{"formula": "MnZnF2Cl2", "sg": "Cmmm, #65", "xc": "PET-OMat-S (machine-learned potential)", "unit cell volume (Z = 2) [Å³]": 203.2}
{"formula": "HfPdSb", "sg": "P-62m, #189", "xc": "PET-OMat-S (machine-learned potential)", "unit cell volume (Z = 3) [Å³]": 178.0}
{"formula": "ZrSb12O20", "sg": "I23, #197", "xc": "r2SCANh", "cell volume V [Å³]": 1003, "number of formula units Z": 2, "volume per atom [Å³]": 15.19}
{"formula": "yuanjiangite (SnAu)", "xc": "HSE06", "conventional cell volume [Å³]": 92.11, "number of atoms in the cell": 4}